Calculated properties

Within r²SCAN+rVV10, beta-SeO2 (Pmc21) (at 300 K) is found to have a median speed of heat-carrying phonons of 2.2 km/s. Ba3NF3 (P21/m) was studied in r²SCAN + SOC (remark: The undoped crystal's own electrons and holes change the coefficient by 10 μV/K or more up to 10¹⁸ per cm³ at 900 K, and the second set's often at heavier doping and lower temperature too. Those values hang on the gap, and on giving electrons and holes the same relaxation time. r2SCAN usually makes a gap too narrow. HSE06 gives these bands a gap of 2.27 eV), where its equilibrium electron-hole pair density of the undoped crystal at 900 K equals 2.9e+16 cm⁻³. Within r²SCAN+rVV10, amorphous Si0.5Ti0.25Zr0.25O2 (remark: a learned potential made the glass; this method failed its lab check; its conductivities tend to be low) is found to have an AF thermal conductivity at 100 K of 0.405 W/(m K), an AF thermal conductivity at 150 K of 0.555 W/(m K), an AF thermal conductivity at 200 K of 0.661 W/(m K), an AF thermal conductivity at 250 K of 0.738 W/(m K), an AF thermal conductivity at 400 K of 0.878 W/(m K) and an AF thermal conductivity at 500 K of 0.928 W/(m K). Within r²SCAN+U, FeP3O11 (C2/c) is found to have a second-order elastic constant C44 of 19.9 GPa, a second-order elastic constant C55 of 39.5 GPa, a second-order elastic constant C66 of 16.4 GPa, a second-order elastic constant C15 of 16.0 GPa, a second-order elastic constant C25 of 3.6 GPa and a second-order elastic constant C35 of 14.4 GPa. A neutral Fe-on-Ag antisite in FeAgCuO4 (Imma) (28-atom cell, from the pure elements) was studied in DFT-PBEsol, where its E_f equals -2.00 eV. La2Ni(20-1) surface (C2/m) was studied in DFT (r2SCAN), where its work function Φ equals 3.00 eV. MgBeSn2P4 (I-4) (at 600 K) was studied in DFT (r2SCAN), where its cutoff frequency for 50% of the phonon heat transport in 100 nm grains equals 66 cm⁻¹ and its cutoff frequency for 90% of the phonon heat transport in 100 nm grains equals 152 cm⁻¹. A Ba_K center in moskvinite KNa2YSi6O15 was studied in r²SCAN with HSE06 band edges (remark: further charges may be stable), where its N_unpaired (q = +1) equals 0.00 and its N_unpaired (q = 0) equals 1. Within DFT (r2SCAN), Sc4RuIn3 (P4/mmm) is found to have an ε1 at 633 nm of 3.0 and an Im(ε) at 633 nm of 21. Within hybrid DFT (HSE06), ZnGa2SiAs4 (I-42m) (+2% biaxial strain in the (100) plane, other dimensions held) (remark: without LO-TO splitting) is found to have an ω_max(Γ) of 375 cm⁻¹. Ba3UVS6 (R-3c) was studied in r²SCAN+rVV10, where its conduction-band density-of-states effective mass equals 3.5 mₑ, its conduction-band effective DOS at room temperature equals 1.6e+20 cm⁻³, its separation between the lowest conduction band and the next one of the same spin equals 0.07 eV, its hole effective mass equals 23 mₑ, its hole DOS mass mdh equals 14 mₑ and its effective density of states for holes at room temperature equals 1.3e+21 cm⁻³. Within DFT (r2SCAN), AlF3 (Im-3) (temperature: 300, grain: 20) is found to have a largest eigenvalue of κ_lat (r2SCAN, phonon BTE, T = 300 K) of 15.19 W/(m K), an isotopically pure average lattice thermal conductivity at room temperature (r2SCAN, BTE) of 15.19 W/(m K), a four-phonon contribution to the total scattering rate of heat-carrying phonons at room temperature (BTE, r2SCAN) of 6.3 %, a phonon mean free path at 50% cumulative lattice thermal conductivity at room temperature (BTE, r2SCAN) of 9.5 nm, a BTE-calculated LTC along the a axis at room temperature using r2SCAN of 15.19 W/(m K) and a κL along b at room temperature (r2SCAN, phonon BTE) of 15.19 W/(m K). Experimentally, AlF3 (phase not stated) has a thermal conductivity of 0.31 W/(m K) (cross-plane, 0.194-0.544 um film on sapphire). WMoVC3 (P-6) was studied in PET-OMat-S (machine-learned potential) (remark: without LO-TO splitting), where its ω_max(Γ) equals 660 cm⁻¹. SrLaAu2 (Amm2) was studied in DFT (r2SCAN), where its unscreened plasma frequency equals 3.99 eV, its root-mean-square Fermi velocity equals 5.15 ×10⁵ m/s, its ρ0λ product equals 16.7 ×10⁻¹⁶ Ω m², its minimum plasma frequency equals 2.86 eV, its Drude plasma energy (maximum over directions) equals 4.85 eV and its ρλ product along the best axis equals 11.5 ×10⁻¹⁶ Ω m². Within DD-r²SCANH with spin-orbit coupling, NbVO5 (P4) is found to have an Eg^dir − Eg (DD-r2SCANH) of 0.07 eV. Within DFT-PBEsol, Mn7Ga2O6 (C2/m) is found to have a mean atomic volume of 10.9 Å3/atom. Cu2HgSiS4 (Pmn21) (temperature: 300) was studied in hybrid DFT (HSE06), where its directionally averaged lattice thermal conductivity κL of the isotopically pure crystal at room temperature from the HSE06 phonon BTE equals 1.82 W/(m K), its 4ph share of the total scattering rate of heat-carrying phonons at room temperature (HSE06 phonon BTE) equals 23.3 % and its phonon mean free path at 50% cumulative lattice thermal conductivity at room temperature (BTE, HSE06) equals 122.2 nm. In3Ga2AlN6 (Pmm2) was studied in DFT (r2SCAN), where its mean atomic volume equals 13.2 Å3/atom. Within r²SCAN+rVV10, ilmenite NaBiO3 is found to have a heat of formation of -1.32 eV per atom. K3ZnNi2F9 (P-3m1) was studied in r²SCAN+U shifted to the HSE06 gap, where its n⊥c (λ = 589 nm) equals 1.51 and its refractive index for 589 nm light polarised parallel to the c-axis equals 1.52. Within DFT (r2SCAN), SrGaTeO6 (P-31c) is found to have a Sr 4d projected DOS at the Fermi level (states/eV per Sr atom) of 0.073, a Ga 4s projected DOS at the Fermi level (states/eV per Ga atom) of 0.00, a Ga 4p projected DOS at the Fermi level (states/eV per Ga atom) of 0.010, a Te 5s projected DOS at the Fermi level (states/eV per Te atom) of 0.001, a Te 5p projected DOS at the Fermi level (states/eV per Te atom) of 0.004 and an O 2p projected DOS at the Fermi level (states/eV per O atom) of 1.25. Mg3W5Ag2 (P4/nmm) was studied in DFT (r2SCAN), where its crystallographic density Dx equals 11.63 g/cc, its formation energy ΔEcp relative to the most competing phases equals 35 meV atom⁻¹, its E_coh per atom equals 5.13 eV per atom and its density of states at the Fermi energy equals 0.34 per eV per atom. Within DFT (r2SCAN), SrGa2As2O7 (R32) is found to have a bulk modulus K of 68 GPa. Within DFT-PBEsol, Sc2RuCd2 (I4/mmm) is found to have a DOS within ~0.2 eV of EF of 0.426 states/eV per atom, a G_Hill of 39.85 GPa, an isotropic Young's modulus in the Voigt–Reuss–Hill (VRH) scheme of 104.0 GPa, a c11 of 162.3 GPa, a c12 of 60.93 GPa and a c13 of 74.80 GPa. NaCa3RuO6 (R-3c) was studied in DFT (r2SCAN), where its principal component of the electric field gradient at the oxygen site equals 5.86 ×10²¹ V/m², its ηQ(O) equals 0.13, its abs(CQ) for O equals 3.62 MHz and its highest zero-field quadrupole resonance frequency of the O nuclei equals 1.08 MHz. Mg2MoO5 (P-1) was studied in DFT (r2SCAN), where its theoretical smallest direct band-gap energy Eg,dir equals 3.06 eV. Within DFT (r2SCAN), La2GdScRuI5 (P1) is found to have a highest magnetic moment on any atom of 7.24 μB, a μ0M of 0.00 T and a magnetic energy difference ΔE = E_other − EFM (lowest-energy other order) of -10 meV per magnetic atom. Conduction electrons in ZnO (P63mc) was studied in r²SCAN + SOC, where its absolute Seebeck coefficient S(T = 300 K) at doping level N = 1e+18 cm⁻³ equals -276 μV/K and its absolute Seebeck coefficient S(T = 300 K) at doping level N = 1e+19 cm⁻³ equals -106 μV/K. Within HSE06 + SOC, conduction electrons in MgZnGe2O6 (C2/c) is found to have an absolute Seebeck coefficient S(T = 300 K) at doping level N = 1e+18 cm⁻³ of -355 μV/K, an absolute Seebeck coefficient S(T = 300 K) at doping level N = 1e+19 cm⁻³ of -170 μV/K and an absolute Seebeck coefficient S(T = 300 K) at doping level N = 1e+20 cm⁻³ of -48 μV/K. Tl2TcI2Br4 (C2/m) was studied in r²SCAN+rVV10, where its thallium 6s occupation number per atom equals 2.0, its barycentre of the filled part of the Tl 6s band referenced to the valence band edge Ev equals -3.71 eV, its thallium 6p occupation number per atom equals 0.9, its technetium 4d occupation number per atom equals 5.4, its barycentre of the filled part of the Tc 4d band referenced to the valence band edge Ev equals -2.76 eV and its iodine 5p occupation number per atom equals 5.1. Within GW (G₀W₀@r²SCAN), AlN (P4/nmm) is found to have a theoretical Eg of 5.14 eV. When AlN (adamantine, P63mc) is measured, the band gap is 6.2 eV (300 K). Within r²SCAN+U+rVV10, RbLiCo2Br8 (P-1) is found to have an electron effective mass along a of 7.4 mₑ, an effective mass of electrons (23° from the normal to the a–c plane) of 34 mₑ and an effective electron mass at 5° to the [01−1] direction of 48 mₑ.